Simulation summary

DFT (r2SCAN) run on Pd2Pt5Zn2 (C2/m, monoclinic) finished: density of states at the Fermi level with spin-orbit coupling = 0.84 per eV per atom
DFT (r2SCAN) run on Ca2Pd3PtAl4 (P-4m2) finished: density of states at the Fermi level with spin-orbit coupling = 0.47 per eV per atom
DFT (r2SCAN) run on PtCu2Zn (Pmmn, orthorhombic) finished: density of states at the Fermi level with spin-orbit coupling = 0.31 per eV per atom, cohesive energy with SOC = 3.87 eV atom⁻¹